Simulation summary

At the PBEsol level, MgYPd4Sn2 (space group C2/m) shows a unit cell volume (16 atoms) of 283.1 Å³ and a volume per atom of 17.70 Å³.
At the SevenNet-l3i5+D3(BJ) (machine-learned potential) level, Al2Sn4O11 (space group P-1) shows a cell volume (17 atoms) of 217.2 Å³.